Calculated properties

At the HSE06 level, SrGa2P2 (strontium gallium phosphide) (P63/mmc) shows a computed electronic band gap of 0.65 eV.